Computed values

- Pd5Al3 in Pbam: r²SCAN (remark: without LO-TO splitting) maximum zone-center phonon frequency (no LO-TO splitting) 339 cm-1
- Ra₃Hf₂O₇ in I4/mmm, no. 139: r²SCAN + SOC SOC-induced valence-band spin splitting 0.00 meV, k-linear spin-splitting coefficient of the valence band 0.00 eV Å, conduction-band split-off energy 0.12 eV, spin splitting Δ_CB 0.00 meV, spin-splitting coefficient α for conduction electrons 0.00 eV Å
- TiSi₅C₆ in R3, no. 146: PBEsol electron band mass 0.62 m_0
- ordered Ga₀.₆₂₅Al₀.₃₇₅P₀.₆₂₅As₀.₃₇₅ in Pm, no. 6, S_P center (site 5 of 5), 1-in-10 replacement: HSE06 ΔE_sub 0.5 eV
- TlGdAgTe₃ in Cmcm, no. 63: r²SCAN+rVV10 shortest Ag–Te distance 2.77 Å, shortest Gd–Te distance 3.09 Å, shortest Tl–Te distance 3.43 Å
- ordered Ti₀.₅Zr₀.₅S₀.₅Se₁.₅ in P3m1, no. 156, lattice parameters set to TiPtSSe₃ values: rVV10 lowest optical phonon frequency at Γ (imaginary shown as negative) 44.91 cm-1
- PdSi₃P₄ (101) surface in I4̄2m, no. 121, terminated by a half layer of Pd, with P beneath, from the bulk band edges: HSE06 VBM depth below vacuum 6.0 eV
- TlBaVS₄ in P2₁/m, no. 11: HSE06 theoretical E_g^dir 2.58 eV, theoretical electronic band gap E_g with SOC included 2.43 eV, theoretical minimum direct band gap with spin-orbit coupling 2.56 eV
- ordered Ta₀.₅Nb₀.₅As₀.₅Sb₀.₅ in Cm, no. 8: PET-MAD-S 1.6 (machine-learned potential) (remark: without LO-TO splitting) maximum zone-center phonon frequency (no LO-TO splitting) 264 cm-1
- potassium hydrogen difluoride in R3̄m, no. 166: DD-r²SCANH theoretical band gap 13.3 eV
- film of hexagonal BeO(112̄0) on TiO₂(100) (P4₂/mnm): r²SCAN+rVV10 with HSE06 band edges VBO (BeO relative to TiO₂) -0.50 eV, CBO (BeO relative to TiO₂) 5.72 eV
- LaGe₃ in R3̄m, no. 166, neutral Vac_Ge center (12-fold site), 48-atom host supercell, Ge-rich regime: r²SCAN ΔE_f -0.2 eV